First-principles data

Formula & Space group & Functional & Result \\
\hline
MgHf$_{2}$Ga$_{2}$ & P4/mbm & r²SCAN & bulk resistivity times mean free path along the axis where the product is largest 33.3 ×10⁻¹⁶ Ω m² \\
C11H23FeN2SSi2 & P-1 & r²SCAN+rVV10 & first-neighbor distance r(H–C) 1.08 Å; first-neighbor distance r(N–C) 1.34 Å; first-neighbor distance r(N–Si) 1.74 Å; first-neighbor distance r(N–Fe) 1.92 Å; first-neighbor distance r(Fe–S) 2.20 Å \\